Calculated properties

hcp Fe (No. 194), (0001)-oriented surface, terminated by Fe over Fe / r2SCAN / perpendicular relaxation of the outermost iron atoms away from the slab's central plane -0.06 Å
Si2GeSn (R3m), +2.4% biaxial strain in the (0001) plane / GFN1-xTB (tight binding) / strain energy per atom 11.33 meV per atom / mean biaxial stress (tension positive) 2.955 GPa
orthorhombic Mg5NiPt6 (No. 71) / r2SCAN / C44 89.4 GPa / C55 96.0 GPa / C66 88.8 GPa
Sb2O5 (Fdd2) / MGGAC / calculated direct gap Eg,dir 2.084 eV
Ho(SeO3)Cl (Pnma), at 600 K / r2SCAN / lattice thermal conductivity along the a axis within a single 100 nm grain 0.61 W m-1 K-1 / lattice thermal conductivity along the b axis within a single 100 nm grain 1.7 W m-1 K-1 / κL along c in a single 100 nm grain 1.0 W m-1 K-1
Mn2OF3 (Cmcm) / r2SCAN+U / energy above the ground-state hull 33 meV per atom / D_calc 4.24 g cm⁻³
Zr3CoIr2Ga2Al (Amm2) / r2SCAN / average Bader volume of Zr 13.3 Å^3 / average Bader volume of Co 18.5 Å^3 / average Bader volume of Ir 25.2 Å^3 / average Bader volume of Ga 16.0 Å^3 / average Bader volume of Al 9.1 Å^3
orthorhombic Mn3Fe2RhAs3 (No. 38) / r2SCAN (remark: metallic, and in good metals electrons carry most of the heat) / Pugh's ratio B/G 2.37 / longitudinal sound velocity vL 5.15 km/s / vt 2.68 km/s / average acoustic velocity 3.00 km/s / θ_Debye 371 K / minimum lattice contribution to the thermal conductivity 1.0 W m-1 K-1
Cs2CrF5 (P4/mmm) / HSE06 / calculated electronic band gap 5.0 eV
Ce2HfTaN5 (Cmc21) / HSE06 / maximum absolute local magnetic moment on Ce (atomic-sphere integration) 0.91 μ_B
alpha-Al2O3 (No. 167), C substituting for O complexed with C substituting for O (C_O–C_O) / HSE06 (remark: C_O–C_O(-4) may not be converged; a level of C_O–C_O may be missing) / pairing energy (energy released on pairing) for C_O^{2-} + C_O^{2-} -> (C_O–C_O)^{4-} -0.28 eV
monoclinic HgN2Br2 (No. 12) / r2SCAN+rVV10 / enthalpy of formation -0.3 eV atom⁻¹
monoclinic Rb5IO6 (No. 12) / HSE06 / calculated minimum direct energy gap 3.21 eV / calculated fundamental gap including spin–orbit effects 3.20 eV / calculated Eg^dir (with SOC) 3.21 eV
triclinic CsPb2NiCl8 (No. 2) / r2SCAN+U+rVV10 / size of the spin moment per nickel atom with spin-orbit interaction included 1.39 μ_B / net spin magnetisation including spin-orbit coupling 1.03 μB per formula unit
monoclinic In2GaP2Sb (No. 8) / PET-OMat-S (machine-learned potential) / average volume per atom 27 Å^3/atom
tetragonal ScZrCu (No. 107) / r2SCAN / imaginary dielectric function ε2 (interband only) at 0.5 eV 53 / imaginary dielectric function ε2 (interband only) at 0.75 eV 50 / imaginary dielectric function ε2 (interband only) at 1 eV 42 / imaginary dielectric function ε2 (interband only) at 1.25 eV 36 / imaginary dielectric function ε2 (interband only) at 1.5 eV 22 / imaginary dielectric function ε2 (interband only) at 2 eV 23
hexagonal LaYCo8B2 (No. 191) / r2SCAN / average volume per atom 13 Å^3/atom
rhombohedral AgBiP2Se6 (No. 148), P-site vacancy (V_P), growth environment most conducive to this defect, lattice site 6c (0, 0, 0.22) / r2SCAN+rVV10 with HSE06 band edges (remark: further charges may be stable) / defect formation energy at mid-gap 1.42 eV
monoclinic LiAlSi2O6 (No. 15), Si-on-Al antisite (Si_Al) / r2SCAN with HSE06 band edges / zero-phonon transition energy for hole capture by the q = -1 defect 5.91 eV / structural relaxation energy after a defect of charge -1 captures a hole 1.91 eV / mean phonon energy Eph for capture of a hole by the -1 charge state 73 meV / lower bound on the HR factor for hole capture at charge -1 26.3 / crossing-point barrier for nonradiative multiphonon hole capture by the center in charge state -1 2.11 eV / emission maximum assuming radiative hole capture by a center of charge -1 4.01 eV
α-KAlH4 / r2SCAN / Pugh's ratio B/G 1.66 / longitudinal sound velocity vL 4.22 km/s / vt 2.44 km/s / average acoustic velocity 2.71 km/s / θ_Debye 326 K / minimum lattice contribution to the thermal conductivity 0.83 W m-1 K-1
orthorhombic RuB4 (No. 59), (100)-oriented surface / r2SCAN / surface energy σ 2.1 J m⁻²
trigonal La3Ni2Rh2As4 (No. 164) / r2SCAN / average volume per atom 20 Å^3/atom
triclinic FeTi2O5 (No. 2), neutral Ti-site vacancy (V_Ti), 32 atoms/cell / HSE06 / mean outward relaxation of the nearest neighbours around the defect 0.230 Å / maximum atomic displacement in the host lattice 0.377 Å
monoclinic Na2Ni2NpS4 (No. 12) / r2SCAN / hole effective mass mh* at 6° from [100] 1.8 m0 / b-axis hole effective mass 2.2 m0 / hole effective mass at 6° from the c* axis 11 m0
monoclinic CsTlCoCl4 (No. 11) / HSE06 / calculated electronic band gap 4.2 eV
rhombohedral Ag3Sc3ZrS8 (No. 166) / r2SCAN + spin-orbit coupling / a-axis electrical conductivity per relaxation time σ/τ of the undoped material at 900 K 0.0030 ×10¹⁸ per Ω m s / ratio of c-axis electrical conductivity to relaxation time at 900 K without doping 0.0022 ×10¹⁸ per Ω m s
L12 Pt3In (Pm-3m), +2.25% uniaxial strain along [111] / HSE06 / electronic DOS in a window of about ±0.2 eV centered on the Fermi energy 0.589 states/eV per atom / Fermi velocity averaged over the Fermi surface 4.967 10⁵ m/s / strain energy per atom 5.346 meV per atom / stress along the uniaxial loading direction (positive for tension) 4.962 GPa
KYGeS4 (P21) / HSE06 / average volume per atom 26 Å^3/atom
film of Nb4N5 on AlN(10-10) / r2SCAN / specific interface energy γi 1.81 J m⁻²
Rb4La3YS8 (R-3m) / r2SCAN+rVV10 / average volume per atom 30 Å^3/atom
In5P2As2Sb (R3m) / LDA / enthalpy of formation -0.2 eV atom⁻¹
monoclinic Ca6P2NCl3 (No. 12) / r2SCAN shifted to the HSE06 gap / refractive index at 589 nm normal to the ab plane 2.28 / refractive index for 589 nm light polarised parallel to the b-axis 2.39 / refractive index at 589 nm for light polarized along a 2.39